Simulation summary

Task: estimate the r2SCAN meta-GGA result for Mg2Ir5SnSi2 in P4/mbm.
Answer: first-neighbor distance r(Ir–Si) 2.37 Å, first-neighbor distance r(Mg–Si) 2.69 Å and first-neighbor distance r(Ir–Sn) 2.73 Å

Q: What does DFT (PBEsol) give for Ir2Pt2Ni in C2/m?
A: The atomic volume is 13.8 A^3/atom.